DFT results

According to r²SCAN, PtAu2 (space group C2/m, no. 12) has a unit cell volume (12 atoms) of 200.4 Å³.
According to HSE, Ca2ZnNSb (space group P21/m, no. 11) has a unit cell volume (10 atoms) of 220.7 Å³.
According to PBE+D3(BJ), Hf3ZrS5Se3 (space group Cm, no. 8) has a unit cell volume (24 atoms) of 546.7 Å³.
According to r²SCAN, BaSrZrNbO6 (space group F-43m, no. 216) has a unit cell volume of 560.4 Å³ and a number of atoms in the cell of 40.
At the GGA-PBEsol level, AgTlGe2O6 (space group R-3, no. 148) shows a unit cell volume (hexagonal axes) of 421.9 Å³ and a number of formula units Z of 3.
According to r2SCAN+rVV10, BaCuO3 (space group Pm-3m, no. 221) has a unit cell volume (5 atoms) of 61.00 Å³.
At the WC level, BaSnSTe (space group Pmm2, no. 25) shows a unit cell volume (8 atoms) of 265.5 Å³.
According to GGA-PBE, WCoP2 (space group P63/mmc, no. 194) has a unit cell volume (Z = 2) of 106.2 Å³.
At the r2SCAN+rVV10 level, Co2TaTe2 (space group Pnma) shows a unit cell volume (40 atoms) of 790.8 Å³.
At the HSE level, NaAg2ScCl6 (space group R3, no. 146) shows a unit cell volume (hexagonal axes) of 738.2 Å³, a number of atoms in the cell of 30 and a volume per atom of 24.61 Å³.
At the PET-OMat-S (machine-learned potential) level, Mn16SnGe (space group C2/m, no. 12) shows a unit cell volume of 414.8 Å³ and a number of formula units Z of 2.
At the r²SCAN level, LiTi2Ir3 (space group P-3m1, no. 164) shows a unit cell volume of 83.58 Å³ and a number of formula units Z of 1.
At the AM05 level, ScCu2 (space group I4/mmm, no. 139) shows a unit cell volume (Z = 2) of 87.42 Å³ and a volume per atom of 14.57 Å³.
At the vdW-DF-C09 level, Pt2S3Se (space group P3m1) shows a unit cell volume of 115.3 Å³ and a number of formula units Z of 1.
According to PET-OMat-S+D3(BJ) (machine-learned potential), Al2TeSe (space group P-6m2, no. 187) has a unit cell volume (8 atoms) of 220.0 Å³ and a volume per atom of 27.50 Å³.
According to rev-vdW-DF2, SnBiSe3 (space group R-3, no. 148) has a unit cell volume (hexagonal axes) of 881.0 Å³ and a number of atoms in the cell of 30.
At the r2SCAN+U level, AgCu3Mn4O12 (space group Im-3, no. 204) shows a unit cell volume of 374.4 Å³, a number of formula units Z of 2 and a volume per atom of 9.360 Å³.
At the GGA-PBEsol level, MgCd2Se2Te (space group Cm, no. 8) shows a unit cell volume of 352.9 Å³ and a number of atoms in the cell of 12.
At the r2SCAN+rVV10 level, Cs2In2TeS3 (space group C2/c) shows a unit cell volume of 2184 Å³ and a number of atoms in the cell of 64.
According to r²SCAN, Sr3Pd (space group Pnma, no. 62) has a unit cell volume of 630.2 Å³, a number of atoms in the cell of 16 and a volume per atom of 39.39 Å³.
At the r2SCAN+rVV10 level, Na2SeS4 (space group P21/c) shows a unit cell volume of 666.4 Å³ and a number of formula units Z of 4.
At the PET-OMAD-S (machine-learned potential) level, SiGe (space group Pnnm) shows a unit cell volume of 169.6 Å³ and a number of atoms in the cell of 8.
At the r²SCAN level, Li2CdO2 (space group P-3m1, no. 164) shows a unit cell volume of 50.50 Å³ and a number of atoms in the cell of 5.
At the MACE-MPA-0 (machine-learned potential) level, Sc2TaNbO8 (space group P1, no. 1) shows a unit cell volume of 290.8 Å³, a number of formula units Z of 2 and a volume per atom of 12.12 Å³.